TiGe2O6 [C2/c], Cl on O's site, site 8f at 0.13 0.52 0.44, in the growth that favours it most | r²SCAN with HSE06 band edges (remark: further charges may be stable) | formation energy with the Fermi level at midgap 0.23 eV
TaMo$_{2}$S$_{3}$Se$_{3}$ [Cm], (001) biaxial strain, ε = +1.5% | v2-sregTM | density of states within about 0.2 eV of the Fermi energy 0.335 states/eV per atom
ordered ZrTaSe$_{0.75}$S$_{0.25}$ [I4mm], cell parameters taken from Ti$_{4}$Ta$_{4}$Se$_{3}$S | HSE06+D3(BJ) | density of states within about 0.4 eV of the Fermi energy 0.356 states/eV per atom
Ti$_{5}$AuGa$_{2}$ [I4/mcm] | r²SCAN | 4p orbital population per Ga atom (occupied states) 2.7 | Ga 4p-band center vs. E$_{F}$ (occupied states) -2.43 eV
Ca8Sb5Te [I-4], As substituting for Sb (site 1 of 2), 1 in 10 | DFT-LDA | density of states within about 0.4 eV of the Fermi energy 0.482 states/eV per atom
PbS [Pm-3m], electrons | HSE06 + SOC | maximum PF/τ at 300 K 0.98 ×10¹⁰ W/(m K² s)
Ta$_{2}$VCo$_{2}$Ni [C2/m] | r²SCAN | avg. NN distance at the Ni site (6 neighbors) 2.410 Å
Ag$_{2}$HgSiSe$_{3}$S [Cm] | r²SCAN+rVV10 | average on-site harmonic force constant for silver 53 N/m | average on-site harmonic force constant for mercury 63 N/m | average on-site harmonic force constant for silicon 239 N/m | average on-site harmonic force constant for selenium 130 N/m | average on-site harmonic force constant for sulfur 148 N/m
Y$_{2}$CuMnO$_{5}$ [Pmn2$_{1}$], element: Mn | PBEsol+U+V (U and V by linear response) | highest PBEsol+U+V on-site magnetic moment 3.31 μ_B
La$_{6}$Co$_{3}$Zn [P2$_{1}$/m] | r²SCAN | EFG V$_{zz}$ (Zn) 3.10 ×10²¹ V/m² | zinc electric field gradient (EFG) asymmetry parameter 0.85 | size of the Zn NMR quadrupolar coupling C$_{Q}$ 9.15 MHz | highest-frequency Zn NQR line 2.48 MHz
Cu$_{2}$MnSiSe$_{4}$ [Pmn2$_{1}$] | r²SCAN and HSE06 | elastic tensor component C$_{44}$ 21.5 GPa | elastic tensor component C$_{55}$ 21.5 GPa | elastic tensor component C$_{66}$ 22.6 GPa
Pr$_{2}$Fe$_{2}$O$_{3}$Se$_{2}$ [I4/mmm] | r²SCAN shifted to the HSE06 gap (remark: 4f levels left out) | direct-transition absorption onset at α = 1 × 10⁴ cm⁻¹ 3.23 eV | computed optical absorption onset relative to E$_{g}$ 0.32 eV | direct-transition absorption onset at α = 10 × 10⁴ cm⁻¹ 3.28 eV | 589 nm absorption coefficient due to k-conserving transitions 0.00 per μm | ideal solar conversion efficiency of a 0.5 micron thick PV cell without phonon-assisted absorption 2.4 %
ordered ZnS$_{0.5}$Se$_{0.5}$ [P-4m2] | r²SCAN-L | average volume per atom 21 Å3/atom
In2Se3 [Cc], at 300 K | r²SCAN+rVV10 | lattice heat conductivity 2.2 W m⁻¹ K⁻¹ | lattice thermal conductivity without isotope scattering 2.2 W m⁻¹ K⁻¹ | polycrystalline lattice thermal conductivity (100 nm grain size) 1.5 W m⁻¹ K⁻¹ | thermal diffusivity of the lattice 1.6 mm²/s | C$_{V}$ per unit volume 1.36 MJ/(m³ K) | heat-capacity-weighted phonon–phonon linewidth in per cent of frequency 1.6; vs observed: In2Se3 (α): thermal conductivity = 1.05 W/(m K) (300 K)
Y$_{2}$SnSe$_{4}$ [Cmcm] | r²SCAN+rVV10 | electron effective mass m$_{n}$* (density of states) 1.1 m_0 | conduction band effective density of states N$_{c}$ at 300 K 3e+19 cm^-3 | energy offset of the second conduction band from the first 0.00 eV | effective hole mass 0.67 m_0 | hole density-of-states effective mass 0.72 m_0 | valence-band effective DOS at 300 K 1.5e+19 cm^-3
MgPSe$_{3}$(0001) grown on GaSb(110) | r²SCAN+rVV10 | ideal work of separation (W$_{sep}$) 0.19 J/m² | d$_{min}$ (film–substrate) 3.78 Å | dipole-induced potential shift at the interface -0.07 eV